Simulation summary

With the RPA on the volume (on r2SCAN's orbitals), we obtain for Al<sub>10</sub>MgO<sub>16</sub> in R3m, rhombohedral a V<sub>RPA</sub> of 9.40 Å³/atom.